Simulation summary

strained cells' levels (r2SCAN, without spin-orbit coupling) gives 1T-GeS2 (space group P-3m1) an electron deformation potential of 2.7 eV.